Calculated properties

## triclinic Cu3NiO5 (P-1)
r2SCAN+U results
volume of the conventional unit cell (Z = 2): 190.4 Å³

## Rb2SrP4O12 (I-4)
r2SCAN results
volume of the conventional unit cell: 595.8 Å³
number of formula units Z: 2
volume per atom: 15.68 Å³

## tetragonal Ca3Y5Cu2Zn2 (P4/mmm)
r2SCAN results
volume of the conventional unit cell (Z = 1): 325.2 Å³

## cubic TiV2Au (F-43m)
MS1 results
volume of the conventional unit cell (16 atoms): 237.6 Å³

## open-framework Si (Si24) (Cmcm)
modified Tersoff (force field) results
volume of the conventional unit cell (24 atoms): 525.4 Å³

## rhombohedral LaCeH6 (R-3m)
PET-OMat-S (machine-learned potential) results
volume of the conventional unit cell (hexagonal axes, Z = 3): 252.0 Å³

## Au4SnP10 (R3m)
r2SCAN results
volume of the conventional unit cell (hexagonal axes, 45 atoms): 880.6 Å³

## monoclinic Cu6P2Se5S3 (Pm)
r2SCAN results
volume of the conventional unit cell: 305.9 Å³
number of atoms in the cell: 16